Simulation summary

WC/AlGaN₂(0001̄) interface by r²SCAN => areal energy density of the interface 2.82 J/m2
Hf₂Pd/β-Ga₂O₃(001) interface by r²SCAN => areal energy density of the interface -3.94 J/m2
LaB₆/CdTe(001) interface by r²SCAN => areal energy density of the interface 0.82 J/m2
Li/ZnO(0001̄) interface by r²SCAN => areal energy density of the interface -6.44 J/m2